Calculated properties

Crystal; Space group; Functional; ΔHf [eV/atom]
orthorhombic LiYB4; Cmmm, No. 65; r²SCAN; -0.5